First-principles data

| Compound | Theory | Shortest interfacial contact distance [Å] | Interface dipole Δ [eV] |
|---|---|---|---|
| cubic Laves phase MgCu₂(110)/rhombohedral AlF₃(101̄4) stack, fit 2 | r2SCAN+rVV10 | 2.02 | -2.02 |